Computed values

Au3GaO4 (P-1) / r2SCAN meta-GGA / conventional cell volume 108.3 Å³ / number of atoms in the cell 8 / volume per atom 13.54 Å³
WIn8 (#139) / HSE06 hybrid DFT / cell volume (18 atoms) 422.9 Å³ / volume per atom 23.50 Å³
Y4Te2Se (#166) / DFT (PBEsol) / unit-cell volume (hexagonal axes, 21 atoms) 583.2 Å³
CsKZnO2 (#107) / rMS-RPBEl / unit cell volume 265.0 Å³ / number of atoms in the cell 10 / volume per atom 26.50 Å³
CaMg2Ag (#129) / r2SCAN meta-GGA / conventional cell volume 201.0 Å³ / number of atoms in the cell 8
rock salt indium antimonide (#225) / DFT (PBEsol) / unit-cell volume 218.5 Å³ / number of atoms in the cell 8
RhCo4Al7 (Pmmm) / DFT (PBE) / cell volume V (Z = 1) 179.2 Å³
alpha-alane (AlH3) / BEEF-vdW / volume of the conventional unit cell (hexagonal axes, Z = 6) 215.0 Å³ / volume per atom 8.960 Å³
Mg2ZnWO6 (#146) / HSE06 hybrid DFT / volume of the conventional unit cell (hexagonal axes, 30 atoms) 319.5 Å³
Sm2HgO4 (#12) / HSE06 hybrid DFT / unit cell volume 446.6 Å³ / number of atoms in the cell 28
hexagonal WSi2 (P6222) / r2SCAN+rVV10+SOC / unit-cell volume 119.4 Å³ / number of atoms in the cell 9
Cd3Pt4Hg (#139) / HSE06 hybrid DFT / unit cell volume 274.7 Å³ / number of atoms in the cell 16